DFT results

r2SCAN meta-GGA gives tetragonal LiCa2N8 in P4/mmm an RMS Fermi velocity v_F,rms of 3.78 10⁵ m/s. r2SCAN meta-GGA predicts that Sr4CaGe3 in I4/mcm has an RMS Fermi velocity v_F,rms of 2.04 10⁵ m/s, an a-axis plasma frequency of 0.46 eV, a Drude plasma frequency for E ∥ b of 0.46 eV and a plasma energy along the c direction of 0.46 eV.